DFT results

Pd$_{9}$RhTi$_{2}$ (P4/mmm) | r2SCAN + SOC | magnetocrystalline anisotropy constant: 1.56 MJ/m³ | magnetic anisotropy energy (MAE): 1.7 meV per magnetic atom